DFT results

Ba3Ir2Ga4 (C2/m)
functional: r²SCAN
cell volume (18 atoms): 471.8 Å³

Li2RhSb (F-43m)
functional: rev-vdW-DF2
cell volume (Z = 4): 254.0 Å³

Ga3PAs2 (C2221)
functional: HSE06
cell volume: 529.1 Å³
number of formula units Z: 4

CaMg4Sc (P-6m2)
functional: PET-OMat-S (machine-learned potential)
cell volume: 308.0 Å³
number of formula units Z: 2

CdInAlSe4 (I-4)
functional: r²SCAN+rVV10
cell volume: 382.8 Å³
number of atoms in the cell: 14
volume per atom: 27.34 Å³

CoPdNi (P3m1)
functional: PBEsol
cell volume (Z = 1): 36.03 Å³

vacancy-ordered double perovskite Rb2SnBr6 (Fm-3m)
functional: LDA
cell volume (Z = 4): 1076 Å³
volume per atom: 29.89 Å³

KLaBiFeO6 (C2/c)
functional: r²SCAN+U
cell volume (40 atoms): 532.8 Å³
volume per atom: 13.32 Å³

PbSi6C2Ge5 (R3m)
functional: GFN1-xTB (tight binding)
cell volume (hexagonal axes): 858.3 Å³
number of formula units Z: 3

CsLiCd3O4 (Cm)
functional: r²SCAN
cell volume (18 atoms): 287.6 Å³

Y3Sb2Te (P-3m1)
functional: r²SCAN+rVV10
cell volume (6 atoms): 176.5 Å³

KAg2 (Imma)
functional: PET-OMAD-S (machine-learned potential)
cell volume: 307.3 Å³
number of atoms in the cell: 12

Ca3AlAsO3 (P63/mmc)
functional: PBEsol
cell volume: 308.9 Å³
number of formula units Z: 2

NbMnGa (Imma)
functional: r²SCAN
cell volume: 181.8 Å³
number of atoms in the cell: 12
volume per atom: 15.15 Å³

Fe2MoO6 (I4122)
functional: PBE
cell volume (Z = 4): 1413 Å³
volume per atom: 39.26 Å³

ordered Hf0.75Ti0.25Se2 (C2/m)
functional: PET-MAD-S 1.6 (machine-learned potential)
cell volume: 586.0 Å³
number of atoms in the cell: 24
volume per atom: 24.42 Å³

ordered LaAl0.5In0.5O3 (R-3)
functional: vdW-DF-cx
cell volume (hexagonal axes, 30 atoms): 376.1 Å³

Te3Se (C2/m)
functional: r²SCAN+rVV10
cell volume (8 atoms): 236.6 Å³

KLaRu2Se6 (P4/mmm)
functional: PBE
cell volume: 242.5 Å³
number of atoms in the cell: 10

Be4SeO3 (P-43m)
functional: rSCAN
cell volume (8 atoms): 73.06 Å³
volume per atom: 9.133 Å³

PdBr2Cl (Immm)
functional: r²SCAN+rVV10
cell volume: 383.7 Å³
number of atoms in the cell: 16

Ta2Ga (P63/mmc)
functional: HSEsol+SOC
cell volume (6 atoms): 98.46 Å³
volume per atom: 16.41 Å³

HfZr2Au (P42/mmc)
functional: r²SCAN
cell volume: 165.1 Å³
number of formula units Z: 2

V10Co (C2/m)
functional: SevenNet-l3i5 (machine-learned potential)
cell volume (Z = 2): 289.7 Å³
volume per atom: 13.17 Å³